At the HSE06, on the structure from r2SCAN, of the electrons alone, at long wavelengths level, GdBiFe2O6 in Pmc2_1 shows a birefringence in HSE06 of 0.045 and a refractive index in HSE06 of 2.439.